Calculated properties

* C10H4Sb2S2 (P21/c): r2SCAN+D3(BJ) mean distance from the Sb site to its first shell of neighbours 1.917 Å